{"formula": "hexagonal Cs3Rh2H9", "sg": "P63/mmc, #194", "xc": "r²SCAN shifted to the HSE06 gap", "long-wavelength refractive index": 1.80, "optical permittivity ε_opt": 3.24, "refractive index n (λ = 589 nm)": 1.85, "optical anisotropy Δn in the long-wavelength limit": 0.161, "Δn(589 nm)": 0.191, "Abbe number (νd)": 21}
{"formula": "Na2HgOCl2", "sg": "Cmcm", "xc": "r²SCAN+rVV10 shifted to the HSE06 gap", "long-wavelength refractive index": 1.69, "optical permittivity ε_opt": 2.84, "refractive index n (λ = 589 nm)": 1.71, "optical anisotropy Δn in the long-wavelength limit": 0.117, "Δn(589 nm)": 0.127, "Abbe number (νd)": 34}
{"formula": "Na4CaP6O18", "sg": "C2/c", "xc": "r²SCAN shifted to the HSE06 gap", "long-wavelength refractive index": 1.55, "optical permittivity ε_opt": 2.41, "refractive index n (λ = 589 nm)": 1.56, "optical anisotropy Δn in the long-wavelength limit": 0.026, "Δn(589 nm)": 0.027, "Abbe number (νd)": 82, "observed": "Na4CaP6O18 (phase not stated): refractive index = 1.564 (at 589 nm, middle principal value)"}
{"formula": "rhombohedral FrPaBr6", "sg": "R-3m, #166", "xc": "r²SCAN+rVV10 shifted to the HSE06 gap", "long-wavelength refractive index": 1.84, "optical permittivity ε_opt": 3.39, "refractive index n (λ = 589 nm)": 1.91, "optical anisotropy Δn in the long-wavelength limit": 0.001, "Δn(589 nm)": 0.001, "Abbe number (νd)": 16}
{"formula": "Zn2FeTeO6", "sg": "P1", "xc": "r²SCAN+U shifted to the HSE06 gap", "long-wavelength refractive index": 2.05, "optical permittivity ε_opt": 4.18, "refractive index n (λ = 589 nm)": 2.11, "optical anisotropy Δn in the long-wavelength limit": 0.040, "Δn(589 nm)": 0.056, "direct absorption onset at α = 1 μm⁻¹ [eV]": 2.81}
{"formula": "orthorhombic Cu2TeSeS2", "sg": "Cmc21, #36", "xc": "r²SCAN shifted to the HSE06 gap", "long-wavelength refractive index": 3.59, "optical permittivity ε_opt": 12.9, "refractive index n (λ = 589 nm)": 4.01, "optical anisotropy Δn in the long-wavelength limit": 1.160, "Δn(589 nm)": 1.366, "direct absorption onset at α = 1 μm⁻¹ [eV]": 1.15}
{"formula": "rhombohedral LaGaTe2", "sg": "R-3m, #166", "xc": "r²SCAN+rVV10 shifted to the HSE06 gap", "long-wavelength refractive index": 3.20, "optical permittivity ε_opt": 10.2, "refractive index n (λ = 589 nm)": 3.98, "optical anisotropy Δn in the long-wavelength limit": 0.020, "Δn(589 nm)": 0.022, "direct absorption onset at α = 1 μm⁻¹ [eV]": 1.90}
{"formula": "orthorhombic FrRb4Br5", "sg": "Immm, #71", "xc": "r²SCAN+rVV10 shifted to the HSE06 gap", "long-wavelength refractive index": 1.61, "optical permittivity ε_opt": 2.60, "refractive index n (λ = 589 nm)": 1.64, "optical anisotropy Δn in the long-wavelength limit": 0.002, "Δn(589 nm)": 0.002, "Abbe number (νd)": 38}
{"formula": "monoclinic K2NiNp3O12", "sg": "C2/m, #12", "xc": "r²SCAN shifted to the HSE06 gap", "long-wavelength refractive index": 2.05, "optical permittivity ε_opt": 4.20, "refractive index n (λ = 589 nm)": 2.14, "optical anisotropy Δn in the long-wavelength limit": 0.017, "Δn(589 nm)": 0.039, "Abbe number (νd)": 15}
{"formula": "(H3O)In(HPO3)2", "sg": "P63mc", "xc": "r²SCAN+rVV10 shifted to the HSE06 gap", "long-wavelength refractive index": 1.60, "optical permittivity ε_opt": 2.56, "refractive index n (λ = 589 nm)": 1.61, "optical anisotropy Δn in the long-wavelength limit": 0.042, "Δn(589 nm)": 0.042, "Abbe number (νd)": 65}
{"formula": "Cs3Cu2Cl7", "sg": "Ccce", "xc": "r²SCAN+rVV10 shifted to the HSE06 gap", "long-wavelength refractive index": 1.93, "optical permittivity ε_opt": 3.74, "refractive index n (λ = 589 nm)": 2.13, "optical anisotropy Δn in the long-wavelength limit": 0.218, "Δn(589 nm)": 0.383, "direct absorption onset at α = 1 μm⁻¹ [eV]": 2.65}
{"formula": "orthorhombic C12H12NaO12Sm", "sg": "C2221, #20", "xc": "r²SCAN+rVV10 shifted to the HSE06 gap", "long-wavelength refractive index": 1.67, "optical permittivity ε_opt": 2.80, "refractive index n (λ = 589 nm)": 1.71, "optical anisotropy Δn in the long-wavelength limit": 0.205, "Δn(589 nm)": 0.242, "Abbe number (νd)": 26}